Simulation summary

crystal, space group, system, theory, remark, result
Sr3Ni4Ge4, Immm, -, r2SCAN, -, reflectance at 450 nm 44 %; reflectance at 550 nm 49 %; reflectance at 633 nm 56 %; reflectance at 650 nm 57 %
Ni5Ge2, C2/c, -, r2SCAN, -, Ni 3d PDOS at EF (states/eV/Ni atom) 0.72; Ge 4s PDOS at EF (states/eV/Ge atom) 0.065; Ge 4p PDOS at EF (states/eV/Ge atom) 0.26
TiTaO4, Pc, -, r²SCAN+U, -, local magnetic moment on Ti 0.69 μ_B
Ba5BiI5, C2/m, -, r²SCAN+rVV10, -, nearest-neighbour bond length d(Ba–Bi) 3.37 Å; nearest-neighbour bond length d(Ba–I) 3.44 Å
wurtzite ZnSe, P63mc, Se vacancy, r²SCAN with HSE06 band edges, -, (2+/0) defect level above the top of the valence band 1.33 eV; (2+/0) defect level below the bottom of the conduction band 1.12 eV
V2Zn3, I4/mmm, -, r2SCAN, "The state that began with all its spins parallel has moments of quite other sizes, and lies 166 meV per spin above this order in r2SCAN, which is far less than in the model. So its spins don't follow the model, and none of these values can be relied on", critical temperature for antiferromagnetic order 992 K; molecular-field ordering temperature 1550 K; Curie-Weiss temperature θCW -1400 K; magnon energy bandwidth 549 meV; maximum magnon velocity 160 km s⁻¹; min. magnon speed 120 km s⁻¹
pyrochlore Nd2Tc2O7, -, -, r²SCAN and HSE06, -, band center of the strongest IR absorption 380 cm⁻¹; highest infrared intensity among the vibrational modes 7857 km/mol; total integrated IR intensity 13527 km/mol; highest polar LO phonon frequency 691 cm⁻¹
tetragonal Rb2HgO2(110)/cubic Si(110) interface, -, -, r²SCAN+rVV10 with HSE06 band edges, -, band offset VBM(Rb2HgO2) − VBM(Si) -1.94 eV; band offset CBM(Rb2HgO2) − CBM(Si) 0.334 eV